Calculated properties

Calculations on HoNiSb2 (space group P4/nmm) with r²SCAN yield a states at the Fermi level per eV per atom of its element (Ho 5d) of 0.49, a states at the Fermi level per eV per atom of its element (Ni 3d) of 0.76, a states at the Fermi level per eV per atom of its element (Sb 5s) of 0.031 and a states at the Fermi level per eV per atom of its element (Sb 5p) of 0.37.
Calculations on Ba2Al7Ge (space group P-4m2) with r²SCAN yield a states at the Fermi level per eV per atom of its element (Ba 5d) of 0.20, a states at the Fermi level per eV per atom of its element (Al 3p) of 0.17, a states at the Fermi level per eV per atom of its element (Ge 4s) of 0.081 and a states at the Fermi level per eV per atom of its element (Ge 4p) of 0.20.
Calculations on quadruple perovskite Fe4Cu3CaO12 (space group Im-3) with r2SCAN+U yield a states at the Fermi level per eV per atom of its element (Ca 3d) of 0.005, a states at the Fermi level per eV per atom of its element (Cu 3d) of 0.035, a states at the Fermi level per eV per atom of its element (Fe 3d) of 0.10 and a states at the Fermi level per eV per atom of its element (O 2p) of 0.11.
Calculations on monoclinic Sc6AsP3 (space group P21/m) with r²SCAN yield a states at the Fermi level per eV per atom of its element (Sc 3d) of 0.87, a states at the Fermi level per eV per atom of its element (As 4s) of 0.005, a states at the Fermi level per eV per atom of its element (As 4p) of 0.037 and a states at the Fermi level per eV per atom of its element (P 3p) of 0.046.
With r²SCAN, we obtain for monoclinic Au2MgGe (space group P21/m) a states at the Fermi level per eV per atom of its element (Au 5d) of 0.085, a states at the Fermi level per eV per atom of its element (Ge 4s) of 0.067 and a states at the Fermi level per eV per atom of its element (Ge 4p) of 0.56.
With r²SCAN, we obtain for orthorhombic Au7Cu5Ba (space group Imm2) a states at the Fermi level per eV per atom of its element (Ba 5d) of 0.28, a states at the Fermi level per eV per atom of its element (Cu 3d) of 0.078 and a states at the Fermi level per eV per atom of its element (Au 5d) of 0.058.
Calculations on rhombohedral Zr6NS (space group R32) with r²SCAN yield a states at the Fermi level per eV per atom of its element (Zr 4d) of 0.70, a states at the Fermi level per eV per atom of its element (N 2p) of 0.053 and a states at the Fermi level per eV per atom of its element (S 3p) of 0.052.
With r2SCAN+rVV10, we obtain for Y6InGe2Te3 (space group C2/m) a states at the Fermi level per eV per atom of its element (Te 5p) of 0.082.
With r²SCAN, we obtain for tetragonal SnCo2FeN (space group P4/mmm) a states at the Fermi level per eV per atom of its element (Fe 3d) of 0.27, a states at the Fermi level per eV per atom of its element (Co 3d) of 0.41, a states at the Fermi level per eV per atom of its element (Sn 5s) of 0.025, a states at the Fermi level per eV per atom of its element (Sn 5p) of 0.078 and a states at the Fermi level per eV per atom of its element (N 2p) of 0.092.
With r²SCAN, we obtain for orthorhombic ZnBa2Ge3 (space group Fmmm) a states at the Fermi level per eV per atom of its element (Ba 5d) of 0.73, a states at the Fermi level per eV per atom of its element (Zn 3d) of 0.013, a states at the Fermi level per eV per atom of its element (Ge 4s) of 0.043 and a states at the Fermi level per eV per atom of its element (Ge 4p) of 0.32.
With r²SCAN, we obtain for CaNi3ZnAl (space group P2/m) a states at the Fermi level per eV per atom of its element (Ca 3d) of 0.28, a states at the Fermi level per eV per atom of its element (Ni 3d) of 0.57, a states at the Fermi level per eV per atom of its element (Zn 3d) of 0.014 and a states at the Fermi level per eV per atom of its element (Al 3p) of 0.43.
Calculations on cubic Zr2CuSe4 (space group Fd-3m) with r²SCAN yield a states at the Fermi level per eV per atom of its element (Cu 3d) of 0.058, a states at the Fermi level per eV per atom of its element (Zr 4d) of 1.27 and a states at the Fermi level per eV per atom of its element (Se 4p) of 0.10.
Calculations on monoclinic Sb3TeS6 (space group P21/m) with r2SCAN+rVV10 yield a states at the Fermi level per eV per atom of its element (Sb 5s) of 0.001, a states at the Fermi level per eV per atom of its element (Sb 5p) of 0.017, a states at the Fermi level per eV per atom of its element (Te 5s) of 0.012, a states at the Fermi level per eV per atom of its element (Te 5p) of 0.19 and a states at the Fermi level per eV per atom of its element (S 3p) of 0.023.
Calculations on LaRh2Ga (space group Pmmn) with r²SCAN yield a states at the Fermi level per eV per atom of its element (La 5d) of 0.29, a states at the Fermi level per eV per atom of its element (La 4f) of 0.041, a states at the Fermi level per eV per atom of its element (Rh 4d) of 0.25, a states at the Fermi level per eV per atom of its element (Ga 4s) of 0.047 and a states at the Fermi level per eV per atom of its element (Ga 4p) of 0.33.
With r²SCAN, we obtain for monoclinic Zn5Au3 (space group C2/m) a states at the Fermi level per eV per atom of its element (Au 5d) of 0.030 and a states at the Fermi level per eV per atom of its element (Zn 3d) of 0.003.
With r²SCAN, we obtain for hexagonal SnNbHfC (space group P63mc) a states at the Fermi level per eV per atom of its element (Hf 5d) of 0.55, a states at the Fermi level per eV per atom of its element (Nb 4d) of 1.30, a states at the Fermi level per eV per atom of its element (Sn 5s) of 0.042, a states at the Fermi level per eV per atom of its element (Sn 5p) of 0.23 and a states at the Fermi level per eV per atom of its element (C 2p) of 0.083.
With r²SCAN, we obtain for orthorhombic Cu6RhNi (space group Amm2) a states at the Fermi level per eV per atom of its element (Ni 3d) of 0.89, a states at the Fermi level per eV per atom of its element (Rh 4d) of 1.15 and a states at the Fermi level per eV per atom of its element (Cu 3d) of 0.14.
With r²SCAN, we obtain for tetragonal Pd2NiSc3 (space group P4/mmm) a states at the Fermi level per eV per atom of its element (Sc 3d) of 0.60, a states at the Fermi level per eV per atom of its element (Ni 3d) of 0.44 and a states at the Fermi level per eV per atom of its element (Pd 4d) of 0.17.
With r²SCAN, we obtain for tetragonal Au3Ag (space group I4/mmm) a states at the Fermi level per eV per atom of its element (Ag 4d) of 0.045 and a states at the Fermi level per eV per atom of its element (Au 5d) of 0.080.
With r²SCAN, we obtain for hexagonal AlVTi (space group P63/mmc) a states at the Fermi level per eV per atom of its element (Ti 3d) of 0.61, a states at the Fermi level per eV per atom of its element (V 3d) of 0.44 and a states at the Fermi level per eV per atom of its element (Al 3p) of 0.070.
Calculations on monoclinic Mo3W2Nb2 (space group C2/m) with r²SCAN yield a states at the Fermi level per eV per atom of its element (Nb 4d) of 0.38, a states at the Fermi level per eV per atom of its element (W 5d) of 0.34 and a states at the Fermi level per eV per atom of its element (Mo 4d) of 0.39.
With r²SCAN, we obtain for cubic Al7Ga6Y4 (space group Im-3m) a states at the Fermi level per eV per atom of its element (Y 4d) of 0.46, a states at the Fermi level per eV per atom of its element (Ga 4s) of 0.083, a states at the Fermi level per eV per atom of its element (Ga 4p) of 0.29 and a states at the Fermi level per eV per atom of its element (Al 3p) of 0.17.
With r²SCAN, we obtain for cubic GaRuMo6 (space group Pm-3) a states at the Fermi level per eV per atom of its element (Mo 4d) of 1.02, a states at the Fermi level per eV per atom of its element (Ru 4d) of 1.41, a states at the Fermi level per eV per atom of its element (Ga 4s) of 0.079 and a states at the Fermi level per eV per atom of its element (Ga 4p) of 0.25.
With r²SCAN, we obtain for orthorhombic Ga2NbTa (space group Pmc21) a states at the Fermi level per eV per atom of its element (Ta 5d) of 0.30, a states at the Fermi level per eV per atom of its element (Nb 4d) of 0.33, a states at the Fermi level per eV per atom of its element (Ga 4s) of 0.002 and a states at the Fermi level per eV per atom of its element (Ga 4p) of 0.040.
Calculations on K6HgO2 (space group P-31m) with r2SCAN+rVV10 yield a states at the Fermi level per eV per atom of its element (Hg 5d) of 0.001 and a states at the Fermi level per eV per atom of its element (O 2p) of 0.13.
With r²SCAN, we obtain for orthorhombic ZnPt3Y3 (space group Cmcm) a states at the Fermi level per eV per atom of its element (Y 4d) of 0.74, a states at the Fermi level per eV per atom of its element (Pt 5d) of 0.17 and a states at the Fermi level per eV per atom of its element (Zn 3d) of 0.008.
Calculations on tetragonal ZrMg3 (space group P4/nmm) with r²SCAN yield a states at the Fermi level per eV per atom of its element (Zr 4d) of 0.85.
Calculations on orthorhombic Pd4Sr3As4 (space group Pmmm) with r²SCAN yield a states at the Fermi level per eV per atom of its element (Sr 4d) of 0.21, a states at the Fermi level per eV per atom of its element (Pd 4d) of 0.22, a states at the Fermi level per eV per atom of its element (As 4s) of 0.022 and a states at the Fermi level per eV per atom of its element (As 4p) of 0.39.
With r²SCAN, we obtain for monoclinic IrLaCa2O6 (space group P21/c) a states at the Fermi level per eV per atom of its element (Ca 3d) of 0.007, a states at the Fermi level per eV per atom of its element (La 5d) of 0.018, a states at the Fermi level per eV per atom of its element (La 4f) of 0.007, a states at the Fermi level per eV per atom of its element (Ir 5d) of 0.34 and a states at the Fermi level per eV per atom of its element (O 2p) of 0.038.
Calculations on Sr2Cu2AsP (space group P-6m2) with r²SCAN yield a states at the Fermi level per eV per atom of its element (Sr 4d) of 0.069, a states at the Fermi level per eV per atom of its element (Cu 3d) of 0.003, a states at the Fermi level per eV per atom of its element (As 4s) of 0.00, a states at the Fermi level per eV per atom of its element (As 4p) of 0.015 and a states at the Fermi level per eV per atom of its element (P 3p) of 0.008.
Calculations on triclinic Np2TlBr8 (space group P-1) with r2SCAN+U yield a states at the Fermi level per eV per atom of its element (Tl 6s) of 0.004, a states at the Fermi level per eV per atom of its element (Tl 6p) of 0.004, a states at the Fermi level per eV per atom of its element (Np 6d) of 0.020, a states at the Fermi level per eV per atom of its element (Np 5f) of 1.40 and a states at the Fermi level per eV per atom of its element (Br 4p) of 0.071.
With r2SCAN+rVV10, we obtain for monoclinic BiLa6Se3S2 (space group C2/m) a states at the Fermi level per eV per atom of its element (La 5d) of 0.77, a states at the Fermi level per eV per atom of its element (La 4f) of 0.19, a states at the Fermi level per eV per atom of its element (Bi 6s) of 0.002, a states at the Fermi level per eV per atom of its element (Bi 6p) of 0.12, a states at the Fermi level per eV per atom of its element (Se 4p) of 0.062 and a states at the Fermi level per eV per atom of its element (S 3p) of 0.057.